Simulation summary

defect chalcopyrite Ga$_2$HgS$_4$ by r2SCAN, of the electrons alone, at long wavelengths -> birefringence δ 0.062, index of refraction (n) 2.480; vs measured: size of the birefringence 0.06 (defect chalcopyrite, approximate), refractive index 2.6112 (at 600.9 nm, in the basal plane, 298 K)
AgBi2Se3Cl in P21/m by r2SCAN, of the electrons alone, at long wavelengths -> birefringence δ 0.791, index of refraction (n) 3.638
Cl$_4$GaNa in I-4 by r2SCAN, of the electrons alone, at long wavelengths -> birefringence δ 0.003, index of refraction (n) 1.575
Sb2S3 in P21/m by r2SCAN, of the electrons alone, at long wavelengths -> birefringence δ 0.720, index of refraction (n) 3.269; vs measured: Sb2S3 (amorphous): refractive index 3.148 (at 633 nm, ellipsometry); Sb2S3 (stibnite, Pnma): size of the birefringence 0.22 (single crystal, at 656 nm, difference of two measured principal indices)
HfS$_2$ in Pa-3 by r2SCAN, of the electrons alone, at long wavelengths -> birefringence δ 0.000, index of refraction (n) 3.329; vs measured: HfS2 (P-3m1): refractive index 2.49
FNZr in R-3m by r2SCAN, of the electrons alone, at long wavelengths -> birefringence δ 0.388, index of refraction (n) 2.337
BeF2 in P41212 by r2SCAN, of the electrons alone, at long wavelengths -> birefringence δ 0.004, index of refraction (n) 1.341; vs measured: BeF2 (amorphous): refractive index 1.275 (visible light, printed wavelength doubtful)
As$_3$Ge$_3$Rb in Pnma by r2SCAN, of the electrons alone, at long wavelengths -> birefringence δ 0.899, index of refraction (n) 3.181
C$_4$N$_4$RuSr$_3$ in P1 by r2SCAN, of the electrons alone, at long wavelengths -> birefringence δ 0.456, index of refraction (n) 2.268
BeO$_6$Si$_2$Zn in R-3 by r2SCAN, of the electrons alone, at long wavelengths -> birefringence δ 0.009, index of refraction (n) 1.557
perovskite BaS$_3$Zr by r2SCAN, of the electrons alone, at long wavelengths -> birefringence δ 0.022, index of refraction (n) 2.879
BaCuF$_4$ in Cmc2$_1$ by PBEsol+U, of the electrons alone, at long wavelengths -> birefringence δ 0.061, index of refraction (n) 1.648
clinopyroxene O$_3$SiZn by r2SCAN, of the electrons alone, at long wavelengths -> birefringence δ 0.049, index of refraction (n) 1.755; vs measured: O3SiZn (amorphous): refractive index 1.65 (at 589 nm)
ordered Sn$_{0.5}$Si$_{0.5}$ in P6$_3$mc by HSE06+D3, of the electrons alone, at long wavelengths -> birefringence δ 0.125, index of refraction (n) 3.560
DyP$_2$Se$_6$Tl in P2$_1$ by r2SCAN, of the electrons alone -> birefringence δ 0.047, index of refraction (n) 2.743
GeHgSe$_4$Tl$_2$ in I-42m by r2SCAN, of the electrons alone -> birefringence δ 0.200, index of refraction (n) 3.032
NdTe$_2$Tl in R-3m by r2SCAN, of the electrons alone -> birefringence δ 0.009, index of refraction (n) 3.009
I$_2$O$_5$ in P2$_1$/c by r2SCAN, of the electrons alone, at long wavelengths -> birefringence δ 0.383, index of refraction (n) 2.192
NaO$_8$Pa$_2$Ta in I-42m by r2SCAN, of the electrons alone, at long wavelengths -> birefringence δ 0.090, index of refraction (n) 2.260
Tl2SrF4 in I4/mmm by HSE06, of the electrons alone, at long wavelengths -> birefringence δ 0.030, index of refraction (n) 1.680
Rb$_2$S$_4$Zr in Pbca by r2SCAN, of the electrons alone, at long wavelengths -> birefringence δ 0.264, index of refraction (n) 2.100
Ca2LuBiO6 in R-3 by r2SCAN, of the electrons alone -> birefringence δ 0.014, index of refraction (n) 2.071
KLi$_5$Se$_3$ in Amm2 by r2SCAN, of the electrons alone -> birefringence δ 0.006, index of refraction (n) 1.967
chalcopyrite As$_2$MgSi by r2SCAN, of the electrons alone, at long wavelengths -> birefringence δ 0.068, index of refraction (n) 2.946
F$_5$K$_5$O$_6$Ti$_3$ in P2$_1$/m by r2SCAN, of the electrons alone, at long wavelengths -> birefringence δ 0.173, index of refraction (n) 1.739
ordered Cs$_{0.4}$K$_{1.6}$UO$_4$ in I4/mmm by r2SCAN, of the electrons alone, at long wavelengths -> birefringence δ 0.232, index of refraction (n) 1.905
orthorhombic GeS$_2$ in Fdd2 by r2SCAN, of the electrons alone, at long wavelengths -> birefringence δ 0.197, index of refraction (n) 2.199; vs measured: refractive index 2.3 (orthorhombic, single crystal, greatest principal value, yellow light)
K$_2$S$_3$Ti in C2/c by r2SCAN, of the electrons alone, at long wavelengths -> birefringence δ 0.662, index of refraction (n) 2.199
monoclinic GaInO$_3$ in C2/m by r2SCAN, of the electrons alone -> birefringence δ 0.062, index of refraction (n) 1.966
AsBa$_3$K$_3$P$_2$ in P-62m by r2SCAN, of the electrons alone, at long wavelengths -> birefringence δ 0.034, index of refraction (n) 2.664
AgClSb$_2$Se$_3$ in P2$_1$/m by r2SCAN, of the electrons alone, at long wavelengths -> birefringence δ 1.203, index of refraction (n) 3.599
Al$_2$BePo$_4$ in I-4 by r2SCAN, of the electrons alone, at long wavelengths -> birefringence δ 0.011, index of refraction (n) 3.036